Simulation summary

With HSE, we obtain for Cu₃Te₂ [P3̄m1, #164] (remark: without LO-TO splitting) an ω_max(Γ) of 171 1/cm.

With MACE-MPA-0 (machine-learned potential), we obtain for Al₃CuNi₂ [P3̄m1, #164] a lowest optical phonon frequency at Γ (imaginary shown as negative) of 109.5 1/cm.

With r2SCAN+rVV10, we obtain for HfCrTlSe₄ [P2/m, #10] an AFM ordering temperature (T_N) of 63 K, a MFA critical temperature T_c of 127 K, a paramagnetic Curie–Weiss temperature of 58 K, a width of the magnon spectrum of 41 meV, a maximum magnon velocity of 6.0 km s⁻¹ and a magnon velocity (minimum) of 1.7 km s⁻¹.

With r²SCAN, we obtain for Al₂GaPd₆ [P4₂/mnm, #136] a spectral reflectance R(λ) at 450 nm of 51 %, a spectral reflectance R(λ) at 550 nm of 55 %, a spectral reflectance R(λ) at 633 nm of 60 % and a spectral reflectance R(λ) at 650 nm of 62 %.